DFT results

When BaTi2O5 in Pnma is calculated with r2SCAN with HSE06 band edges (remark: only lower bounds), the p-type doping limit above the VBM is 1.53 eV and the n-type pinning energy below the conduction band minimum is -0.27 eV.
When alpha-quartz-type gallium arsenate in P3$_1$21 is calculated with r2SCAN with HSE06 band edges (remark: only lower bounds), the p-type doping limit above the VBM is 1.76 eV.